Calculated properties

Calculations on interstitial H in YSc3O6 in Ia-3 with DD-RSH-CAM yield a (1+/1-) charge transition level above the VBM of 4.56 eV and a (1+/1-) charge transition level below the CBM of 2.51 eV.
Calculations on a Ga vacancy (V_Ga) in Ga2AlN3 in Imm2, #44 with r2SCAN with HSE06 band edges yield a (2-/3-) charge transition level above the VBM of 2.90 eV and a (2-/3-) charge transition level below the CBM of 0.87 eV.
With r2SCAN with HSE06 band edges, we obtain for Mg replacing Y (Mg_Y) in hexagonal Y2O2S in P-3m1, #164 (remark: further charges may be stable) an acceptor ionization energy (0/1-) of 0.51 eV and a (0/1-) charge transition level below the CBM of 3.63 eV.
Calculations on an O vacancy (V_O) in α-AlPO4 (Wyckoff position 6c at (0.12, 0.71, 0.27)) with HSE06 (remark: further charges may be stable) yield a (2+/0) charge transition level above the VBM of 2.54 eV and a (2+/0) charge transition level below the CBM of 5.17 eV.
With r2SCAN with HSE06 band edges, we obtain for Zn replacing Ta (Zn_Ta) in B-Ta2O5 (remark: further charges may be stable) a (2+/1+) charge transition level above the VBM of 1.29 eV, a (2+/1+) charge transition level below the CBM of 3.40 eV, a (1+/3-) charge transition level above the VBM of 1.49 eV and a (1+/3-) charge transition level below the CBM of 3.21 eV.
Calculations on F replacing O (F_O) in Sr4Nb2O9 in P63/m, #176 (6h position, fractional coordinates 0.45, 0.04, 0.25) with HSE06 yield a (1+/0) charge transition level above the VBM of 4.30 eV, a donor ionization energy (1+/0) of 1.12 eV, an acceptor ionization energy (0/1-) of 4.62 eV and a (0/1-) charge transition level below the CBM of 0.79 eV.
Calculations on interstitial S (S_i) in monoclinic NaSbS2 with HSE06 (remark: further charges may be stable) yield a (0/2-) charge transition level above the VBM of 1.13 eV and a (0/2-) charge transition level below the CBM of 0.45 eV.
Calculations on a Cd vacancy (V_Cd) in HgCd3Se4 in P-43m, #215 with r2SCAN+rVV10 with HSE06 band edges (remark: further charges may be stable) yield a (2+/0) charge transition level above the VBM of 0.20 eV, a (2+/0) charge transition level below the CBM of 0.87 eV, a (0/2-) charge transition level above the VBM of 0.54 eV and a (0/2-) charge transition level below the CBM of 0.52 eV.
With HSE06, we obtain for interstitial N (N_i) in Y2(CN2)3 in C2/m, #12 a (1-/3-) charge transition level above the VBM of 2.98 eV and a (1-/3-) charge transition level below the CBM of 0.59 eV.
Calculations on the Li-Zn pair (Li_i–Zn_Si) in Si-I with r²SCAN yield an acceptor ionization energy (0/1-) of 0.12 eV.
With r2SCAN+rVV10 with HSE06 band edges, we obtain for an Ag vacancy (V_Ag) in Ag3NbS4 in P-43m, #215 an acceptor ionization energy (0/1-) of 0.28 eV and a (0/1-) charge transition level below the CBM of 2.28 eV.
With DD-RSH-CAM, we obtain for Se replacing P (Se_P) in AlSiP in P3m1, #156 (1b position, fractional coordinates 1/3, 2/3, 0.09) a (1+/0) charge transition level above the VBM of 1.68 eV and a donor ionization energy (1+/0) of 0.04 eV.
With r2SCAN with HSE06 band edges, we obtain for Cr on Sc's site in K4Er3ScO8 in R-3m (remark: 4f levels left out) a (3+/2+) charge transition level above the VBM of 0.61 eV, a (3+/2+) charge transition level below the CBM of 4.89 eV, a (2+/1+) charge transition level above the VBM of 1.06 eV, a (2+/1+) charge transition level below the CBM of 4.44 eV, a (1+/0) charge transition level above the VBM of 1.74 eV and a donor ionization energy (1+/0) of 3.76 eV.
Calculations on Te vacancy in Mg2Cd3TeS4 in I-4m2 with r2SCAN+rVV10 with HSE06 band edges yield a (2+/0) charge transition level above the VBM of 0.42 eV, a (2+/0) charge transition level below the CBM of 1.35 eV, an acceptor ionization energy (0/1-) of 1.07 eV, a (0/1-) charge transition level below the CBM of 0.70 eV, a (1-/2-) charge transition level above the VBM of 1.47 eV and a (1-/2-) charge transition level below the CBM of 0.30 eV.
Calculations on Cl replacing O (Cl_O) in WO3 in P-421m, #113 (atomic position 4e: 0.24, 0.74, 0.51) with HSE06 (remark: further charges may be stable; The perfect crystal gains by a distortion that a defect or a carrier set off in another calculation, so it is probably unstable at 0 K, and these numbers are for the undistorted form) yield a (1+/0) charge transition level above the VBM of 2.47 eV and a donor ionization energy (1+/0) of 0.01 eV.
Calculations on Al on Y's site next to Zr on Y's site in cubic Y2O3 in Ia-3 with PBE0 yield a (2+/1+) charge transition level above the VBM of 1.05 eV, a (1+/0) charge transition level above the VBM of 5.42 eV and an acceptor ionization energy (0/1-) of 5.71 eV.
With DD-RSH-CAM, we obtain for Mg replacing La (Mg_La) in LaSbS2Br2 in P21/c, #14 (atomic position 4e: 0.38, 0.62, 0.26) a (1+/1-) charge transition level above the VBM of 0.87 eV and a (1+/1-) charge transition level below the CBM of 2.62 eV.
Calculations on Al replacing Ge (Al_Ge) in SnGeS3 in P21/c, #14 with r2SCAN+rVV10 with HSE06 band edges (remark: further charges may be stable) yield an acceptor ionization energy (0/1-) of 0.20 eV and a (0/1-) charge transition level below the CBM of 1.97 eV.
With HSE06, we obtain for a Cu-on-Al antisite (Cu_Al) in CuAu-ordered CuAlS2 (remark: further charges may be stable) an acceptor ionization energy (0/1-) of 0.22 eV, a (0/1-) charge transition level below the CBM of 2.54 eV, a (1-/2-) charge transition level above the VBM of 1.24 eV and a (1-/2-) charge transition level below the CBM of 1.52 eV.
With DD-RSH-CAM, we obtain for interstitial Ta (Ta_i) in Mg2TaN3 in C2/m, #12 (remark: further charges may be stable) a (5+/4+) charge transition level above the VBM of 2.34 eV, a (5+/4+) charge transition level below the CBM of 0.06 eV, a (4+/3+) charge transition level above the VBM of 2.36 eV, a (4+/3+) charge transition level below the CBM of 0.04 eV, a (3+/2+) charge transition level above the VBM of 2.37 eV and a (3+/2+) charge transition level below the CBM of 0.02 eV.
Calculations on Nd replacing Ca (Nd_Ca) in SrCaNF in R3m, #160 with HSE06 (remark: 4f levels left out) yield a (1+/0) charge transition level above the VBM of 2.68 eV and a donor ionization energy (1+/0) of 0.17 eV.
With HSE06, we obtain for Cl replacing O (Cl_O) in MoO3 in P63/m, #176 (6h position, fractional coordinates 0.01, 0.28, 0.25) (remark: further charges may be stable) a (1+/0) charge transition level above the VBM of 2.68 eV and a donor ionization energy (1+/0) of 1.64 eV.
With HSE06, we obtain for interstitial Ge (Ge_i) in Li4GeO4 in Cmcm, #63 a (2+/0) charge transition level above the VBM of 3.79 eV and a (2+/0) charge transition level below the CBM of 2.41 eV.
Calculations on a Cs-on-Sm antisite (Cs_Sm) in CsSmSiS4 in P212121, #19 with HSE06 (remark: 4f levels left out) yield a (1-/2-) charge transition level above the VBM of 1.11 eV and a (1-/2-) charge transition level below the CBM of 2.71 eV.